{"formula": "ThPu2C2", "sg": "R-3m", "xc": "r2SCAN", "λ_dip (reflectance) [nm]": 450, "dip reflectivity R_dip [%]": 37}
{"formula": "chalcopyrite zinc tin arsenide", "xc": "HSE06", "bulk modulus B0 [GPa]": 61}
{"formula": "Sc6Ga2Al", "sg": "P-62m", "xc": "r2SCAN", "CIELAB lightness L*": 77, "a* coordinate in CIELAB color space": 2, "CIELAB b*": 7, "chroma C*": 7}
{"formula": "NaLi3Si6", "sg": "Pnma", "case": "calculated at 600 K", "xc": "r2SCAN", "a-axis lattice thermal conductivity of a single 100 nm grain [W m⁻¹ K⁻¹]": 1.2, "κL along b in a single 100 nm grain [W m⁻¹ K⁻¹]": 1.9, "c-axis lattice thermal conductivity of a single 100 nm grain [W m⁻¹ K⁻¹]": 1.3}
{"formula": "GaAlPAs", "sg": "R3m", "case": "uniaxial strain ∥ [0001]: -3%", "xc": "PET-MAD-S 1.6+D3(BJ) (machine-learned potential)", "wavenumber of the lowest-lying optical phonon at the Brillouin zone centre (negative if imaginary) [cm^-1]": 69.31}
{"formula": "BaSnO2", "sg": "P2_1/c", "case": "calculated at 300 K", "xc": "r2SCAN", "cubic anharmonic force as a percentage of the harmonic force at classical thermal displacements": 21, "Γ_4ph as a percentage of Γ_total for heat-carrying phonons": 13, "wave-like tunneling share of κL in percent": 19}
{"formula": "V3Mo2", "sg": "R-3m", "case": "uniaxial strain ∥ [11-20]: +1.5%", "xc": "r2SCAN", "lattice parameter a [angstrom]": 4.250, "lattice constant c [angstrom]": 13.51, "ρ_calc [g/cm^3]": 8.053, "mean distance to the closest neighbouring atom [angstrom]": 2.585, "shortest V–neighbor distance in the first coordination shell [angstrom]": 2.579, "first-shell V bond distance (max.) [angstrom]": 3.064}
{"formula": "magnesium fluoride", "sg": "Pbcn", "case": "substitutional sulfur impurity at the fluorine site, defect formation energy minimized over growth conditions", "xc": "r2SCAN with HSE06 band edges", "remark": "further charges may be stable", "defect formation energy with EF halfway between the VBM and CBM [eV]": 3.13}
{"formula": "SrCaU2O8", "sg": "R-3m", "xc": "r2SCAN", "modulus of elasticity in shear [GPa]": 61.2, "Young's modulus (Y) [GPa]": 162, "Poisson's ratio σ": 0.32, "ρ_calc [g/cm^3]": 7.66, "K [GPa]": 150, "AU": 1.0}
{"formula": "Ti4CAs2N", "sg": "P-3m1", "xc": "r2SCAN", "reflectivity at 450 nm [%]": 47, "reflectivity at 550 nm [%]": 50, "reflectivity at 633 nm [%]": 51, "reflectivity at 650 nm [%]": 51}
{"formula": "lithium oxalate", "sg": "P2_1/c", "xc": "r2SCAN", "ρ_calc [g/cm^3]": 2.20, "ΔE vs. competing phases [meV per atom]": 59, "energy of cohesion [eV/atom]": 5.43}
{"formula": "InGa6As7", "sg": "R3m", "case": "neutral gallium vacancy (site 1 of 6), 42-site supercell, all Δμ = 0 relative to the elemental phases", "xc": "PET-OMat-S (machine-learned potential)", "formation energy [eV]": 2.93}
{"formula": "ScTc2Be9", "sg": "P6_3/mmc", "xc": "r2SCAN", "imaginary dielectric function ε2 (interband only) at 3 eV": 22, "imaginary dielectric function ε2 (interband only) at 5 eV": 6.0}
{"formula": "La2CrAl3", "sg": "R-3m", "xc": "r2SCAN", "plasma frequency [eV]": 2.42, "r.m.s. Fermi speed [×10⁵ m/s]": 3.05, "product of resistivity and mean free path [×10⁻¹⁶ Ω m²]": 29.4, "ωp,min [eV]": 1.97, "maximum plasma energy ħω_p [eV]": 2.62, "ρλ product along the best axis [×10⁻¹⁶ Ω m²]": 26.6}
{"formula": "K2CdNpSe4", "sg": "P2/m", "xc": "r2SCAN+rVV10", "magnetic moment per atom [μB/atom]": 0.00}
{"formula": "La2Pt4Al3", "sg": "Cmce", "xc": "r2SCAN", "Pt–Al nearest-neighbor distance [angstrom]": 2.58, "La–Pt nearest-neighbor distance [angstrom]": 3.01}
{"formula": "zirconium carbide", "sg": "P6/mmm", "case": "with the lattice vectors of ZrO", "xc": "PBEsol", "D(E) averaged from about 0.2 eV below to about 0.2 eV above EF [states/eV per atom]": 0.631}
{"formula": "Ca2AuAs", "sg": "Fm-3m", "case": "calculated at 300 K", "xc": "r2SCAN", "phonon frequency below which 50% of the heat is carried for a grain size of 100 nm [cm^-1]": 109, "phonon frequency below which 90% of the heat is carried for a grain size of 100 nm [cm^-1]": 189}
{"formula": "Tl(0001) on top of B-terminated ScB2(11−21)", "xc": "r2SCAN+rVV10", "interfacial work of separation [J m-2]": 1.43, "effective work of adhesion min(W_sep, 2γ_metal) [J m-2]": 0.94, "wetting angle [°]": 0, "equilibrium interface separation deq [angstrom]": 2.14}
{"formula": "Ti3Co5B2(100)", "sg": "P4/mbm", "case": "terminated by Ti over Co, Co, Ti, B, Co, TiCo and Co and, on the other side, terminated by B over Co", "xc": "r2SCAN", "surface energy γ̄ (mean of top and bottom surfaces) [J m-2]": 2.84, "isotropic part of the mean tensile surface stress [N/m]": 3.0}
{"formula": "double perovskite Sr2MnMoO6", "sg": "P2_1/c", "case": "calculated at 300 K", "xc": "r2SCAN+U", "lattice thermal conductivity [W m⁻¹ K⁻¹]": 2.5, "κL (isotopically pure) [W m⁻¹ K⁻¹]": 2.5, "polycrystalline lattice thermal conductivity (100 nm grain size) [W m⁻¹ K⁻¹]": 2.0, "lattice thermal diffusivity (D_lat) [mm²/s]": 0.95, "constant-volume heat capacity [MJ/(m³ K)]": 2.63, "heat-capacity-weighted anharmonic phonon linewidth as a percentage of frequency": 4.0}
{"formula": "AgCuIn2Te4", "sg": "I-42m", "case": "conduction electrons", "xc": "HSE06+SOC", "S (300 K, doping 1e+18 cm⁻³) [uV/K]": -173, "S (300 K, doping 1e+19 cm⁻³) [uV/K]": -90, "S (300 K, doping 1e+20 cm⁻³) [uV/K]": -49}
{"formula": "silica", "sg": "I-42d", "xc": "G0W0 from r2SCAN", "theoretical direct–fundamental quasiparticle gap difference (G₀W₀, electron–hole interaction neglected) [eV]": 0.00}
{"formula": "Cd4Te3Se", "sg": "R3m", "xc": "r2SCAN+SOC", "remark": "The undoped crystal's own electrons and holes change the coefficient by 10 μV/K or more up to 10¹⁹ per cm³ at 900 K, and the second set's often at heavier doping and lower temperature too. Those values hang on the gap, and on giving electrons and holes the same relaxation time. r2SCAN usually makes a gap too narrow. HSE06 gives these bands a gap of 0.91 eV", "intrinsic carrier concentration ni at T = 300 K [cm⁻³]": 4.5e+13, "intrinsic carrier concentration ni at T = 600 K [cm⁻³]": 3.7e+16, "intrinsic carrier concentration ni at T = 900 K [cm⁻³]": 4.8e+17}
{"formula": "P4ON6", "sg": "Pnnm", "case": "substitutional chlorine impurity at the oxygen site, μi fixed by the host's decomposition phases", "xc": "r2SCAN with HSE06 band edges", "defect formation energy with EF halfway between the VBM and CBM [eV]": 2.94}
{"formula": "BiSbTe3", "sg": "P2/m", "case": "interstitial zinc", "xc": "the study of a defect (r2SCAN+rVV10, against HSE06's band edges)", "mid-gap defect formation energy in the most favourable chemical-potential limit [eV]": 1.15, "interstitial formation energy at mid-gap (elemental reference) [eV]": 0.30}
{"formula": "K6MgO4", "sg": "P6_3mc", "xc": "r2SCAN shifted to the HSE06 gap", "photon energy at which the direct absorption coefficient reaches 1 μm⁻¹ [eV]": 3.45, "theoretical absorption onset relative to the band gap [eV]": 0.30, "photon energy at which the direct absorption coefficient reaches 10 μm⁻¹ [eV]": 3.88, "α_dir(589 nm) [per μm]": 0.00, "theoretical maximum power conversion efficiency of a 0.5 μm thick solar cell from direct absorption [%]": 1.4}
{"formula": "Ni4Cu2Zn", "sg": "C2/m", "xc": "r2SCAN", "plasma frequency [eV]": 4.92, "r.m.s. Fermi speed [×10⁵ m/s]": 3.91, "product of resistivity and mean free path [×10⁻¹⁶ Ω m²]": 10.5, "ωp,min [eV]": 4.43, "maximum plasma energy ħω_p [eV]": 5.34, "ρλ product along the best axis [×10⁻¹⁶ Ω m²]": 8.83}
{"formula": "Cs2KRbSeS", "sg": "I212121", "xc": "HISS", "bulk modulus B0 [GPa]": 16}
{"formula": "AuTa2S4", "sg": "Imm2", "xc": "r2SCAN", "heat of formation [eV/atom]": -1.01}
{"formula": "Na3CuBr4", "sg": "I-42m", "xc": "HSE06", "theoretical smallest direct gap [eV]": 3.57, "theoretical Eg (with SOC) [eV]": 3.54}
{"formula": "CsReOF6", "sg": "P2_1/c", "xc": "r2SCAN", "Re–O nearest-neighbor distance [angstrom]": 1.68, "Re–F nearest-neighbor distance [angstrom]": 1.90, "Cs–F nearest-neighbor distance [angstrom]": 3.07}